{"formula": "Hg3(SO4)S2", "sg": "R3m, #160", "xc": "the Bethe-Salpeter equation (on r2SCAN's bands)", "BSE binding energy of the lowest singlet exciton [eV]": 0.560, "E(first bright exciton) − E(S1) [meV]": 516, "singlet–triplet energy gap ΔEST [meV]": 38.1}
{"formula": "K2Sn2Si2O7", "sg": "P-3m1, #164", "xc": "the Bethe-Salpeter equation (on r2SCAN's bands)", "BSE binding energy of the lowest singlet exciton [eV]": 0.875, "E(first bright exciton) − E(S1) [meV]": 0.000, "energy difference ΔE between the first non-dark singlet state and the lowest singlet state [meV]": 0.000, "total oscillator strength per unit volume of the lowest-energy bright exciton [per nm³]": 8.22, "oscillator strength f of the lowest-energy bright exciton, maximized over light polarization [per nm³]": 12.3, "singlet–triplet energy gap ΔEST [meV]": 617.9}